Simulation summary

Calculations on HfTi$_{2}$Ni$_{3}$PdAs$_{4}$ (Pm) with r2SCAN yield a plasma frequency ω$_{p}$ of 1.07 eV, a square root of the mean-square Fermi velocity of 1.89 ×10⁵ m/s, a product of electrical resistivity ρ and carrier mean free path λ of 89.5 ×10⁻¹⁶ Ω m², a smallest principal plasma frequency of 0.87 eV, an ω$_{p}$,max of 1.22 eV and a figure of merit ρλ along the optimal transport axis of 72.6 ×10⁻¹⁶ Ω m².
With r²SCAN+rVV10, we obtain for K$_{3}$AgS$_{2}$ (R-3c) an electron effective mass for density of states calculations of 0.49 m_0, a 300 K effective density of conduction-band states N$_{C}$ of 8.5e+18 per cm³, an energy separation between the two lowest conduction bands of 1.00 eV, a hole effective mass m$_{p}$* of 8.2 m_0, an effective hole mass for density of states calculations of 15 m_0 and a N$_{v}$ at 300 K of 1.4e+21 per cm³.
With r2SCAN, we obtain for the Ba$_{2}$Cu$_{2}$CrF$_{12}$(0 0 1) surface (P-1) (terminated by F over F) a WF of 7.5 eV.
Calculations on ZnSc4Se2S (P2/m) with r2SCAN yield a zinc 3d density of states at the Fermi energy per eV per zinc atom of 0.011, a scandium 3d density of states at the Fermi energy per eV per scandium atom of 0.56, a selenium 4p density of states at the Fermi energy per eV per selenium atom of 0.069 and a sulfur 3p density of states at the Fermi energy per eV per sulfur atom of 0.031.